crystal  space group  functional  result
Cr2FeC (chromium iron carbide)  Pnma  r2SCAN  field gradient Vzz (Cr) 2.34 ×10²¹ V/m²; field gradient's asymmetry (Cr) 0.78; quadrupole coupling size (Cr) 8.49 MHz; highest NQR line (Cr) 4.66 MHz; field gradient Vzz (Fe) -4.50 ×10²¹ V/m²; field gradient's asymmetry (Fe) 0.35
Bi2InTaO7 (bismuth indium tantalum oxide)  Imma  r2SCAN  field gradient Vzz (In) 11.7 ×10²¹ V/m²; field gradient's asymmetry (In) 0.60; quadrupole coupling size (In) 217 MHz; highest NQR line (In) 35.2 MHz; field gradient Vzz (Ta) 16.8 ×10²¹ V/m²; field gradient's asymmetry (Ta) 0.07